Na₂LaYTe₃S (space group Pm) by PBEsol => electron effective mass m* 0.47 mₑ
Sr₃In₂O₅Br₂ (space group I4/mmm) by r²SCAN+rVV10 => electron effective mass m* 0.33 mₑ
Bi₃SbGe₂O₁₀ (space group P1) by r2SCAN => electron effective mass m* 0.55 mₑ
Al₂SiTe (space group I4̄2d) by TASK (remark: doubtful) => electron effective mass m* 0.33 mₑ
YAl₇N₈ (space group Cm) by r2SCAN => electron effective mass m* 0.31 mₑ
Ba₂Ga₂Al₂Se₅S₃ (space group P1) by PBEsol => electron effective mass m* 0.34 mₑ
Ca₂ZrSnS₆ (space group P2₁/c), biaxially strained by +1.6% in the (001) plane, cell otherwise fixed by r2SCAN => electron effective mass m* 0.49 mₑ
GaAlSe₃ (space group Cmc2₁), biaxially strained by +2.4% in the (010) plane, cell otherwise fixed by r²SCAN+D3(BJ) (remark: doubtful) => electron effective mass m* 0.16 mₑ
Ca3PBr2Cl (space group P4/mmm) by PBEsol => electron effective mass m* 0.38 mₑ
ordered Si₀.₅Ge₀.₅S₂ (space group P2₁) by rVV10 => electron effective mass m* 0.90 mₑ
NaLiMoBr₆ (space group P3̄1c) by r²SCAN+U+rVV10 => electron effective mass m* 0.93 mₑ
LiTlUBr₆ (space group P3̄1c) by r²SCAN+U => electron effective mass m* 17.00 mₑ
Tl₂Pb₂Ge₂O₇ (space group P3̄m1) by r2SCAN => electron effective mass m* 0.49 mₑ
ScIn₃AlN₅ (space group R3m) by HISS => electron effective mass m* 0.24 mₑ
Ca₂PbO₄ (space group I4/mmm), cell parameters taken from Ca₂ZrO₄ by PBEsol => electron effective mass m* 0.42 mₑ
Ru₄SbAs₃S₄ (space group P1) by PBEsol => electron effective mass m* 0.69 mₑ
In₂Al₂SSe₃ (space group Cm) by rVV10 => electron effective mass m* 0.15 mₑ
ZnFeP2O7 (space group P-1) by r²SCAN+U => electron effective mass m* 0.61 mₑ
Pb₃ZnS₂Se₂ (space group R3m) by HISS => electron effective mass m* 0.31 mₑ
KAlSn₂F₈ (space group P1̄) by r2SCAN => electron effective mass m* 1.10 mₑ
Pb₂HfZrO₆ (space group Fm3̄m), cell parameters taken from Pb₂HfTiO₆ by HSE06 => electron effective mass m* 0.27 mₑ
C₁₉H₁₅N₃O₂ (space group P1̄) by r²SCAN+rVV10 => electron effective mass m* 4.90 mₑ
C₁₆H₁₂Cl₂HgN₄O₂ (space group P1̄) by r²SCAN+rVV10 => electron effective mass m* 3.10 mₑ
C₄₀H₃₄N₄ (space group P1̄) by r²SCAN+rVV10 => electron effective mass m* 1.70 mₑ
Zr₇O₁₁N₂ (space group P1) by r2SCAN => electron effective mass m* 7.90 mₑ
KIn₂TiCl₆ (space group P1̄) by r²SCAN+U+rVV10 => electron effective mass m* 4.70 mₑ
C₁₁H₁₁N₃S₂ (space group P1̄) by r²SCAN+rVV10 => electron effective mass m* 5.70 mₑ
Ag₂HfCl₆ (space group R3̄) by LDA => electron effective mass m* 1.12 mₑ
orthorhombic Li₄SnS₄ by r2SCAN => electron effective mass m* 1.00 mₑ
C₁₄H₁₁BrClNO (space group P1̄) by r²SCAN+rVV10 => electron effective mass m* 4.10 mₑ
Sr₄CuAuBi₂ (space group P4/mmm), superlattice, 1/1 stacking by r2SCAN (remark: doubtful: the gap is so narrow that the bands may be inverted) => electron effective mass m* 0.15 mₑ
UO₃ (space group P6/mmm) by r²SCAN+rVV10 (remark: doubtful) => electron effective mass m* 1.91 mₑ